First-principles data

With rigid-ion Morse (force field), we obtain for Sr3CaZn4O8 (space group Pm) a unit-cell volume of 215.7 Å³ and a number of formula units Z of 1.
Calculations on orthorhombic β-lithium aluminate with MACE-MPA-0 (machine-learned potential) yield a unit-cell volume of 168.5 Å³, a number of formula units Z of 4 and a volume per atom of 10.53 Å³.
Calculations on MgZn2CdTeSSe2 (space group Pm, #6) with PBEsol+D3(BJ) yield a unit-cell volume of 194.9 Å³ and a number of formula units Z of 1.
With AM05, we obtain for InSn3 (space group I-42d, #122) a unit-cell volume of 433.3 Å³ and a number of atoms in the cell of 16.